{"formula": "KCaCl3", "sg": "Pm-3m", "xc": "r2SCAN+rVV10", "zz component of the K electric-field-gradient tensor in its principal axis system [×10²¹ V/m²]": 0.00, "zz component of the Ca electric-field-gradient tensor in its principal axis system [×10²¹ V/m²]": 0.00, "zz component of the Cl electric-field-gradient tensor in its principal axis system [×10²¹ V/m²]": 2.13, "quadrupole asymmetry parameter for chlorine": 0.00, "absolute value of eQV_zz/h at the chlorine nucleus [MHz]": 4.21, "position of the highest-frequency peak in the chlorine NQR spectrum [MHz]": 2.10}
{"formula": "Mg2NiAu4", "sg": "I4/mmm", "xc": "r2SCAN", "zz component of the Mg electric-field-gradient tensor in its principal axis system [×10²¹ V/m²]": 1.66, "quadrupole asymmetry parameter for magnesium": 0.39, "absolute value of eQV_zz/h at the magnesium nucleus [MHz]": 7.97, "position of the highest-frequency peak in the magnesium NQR spectrum [MHz]": 2.32}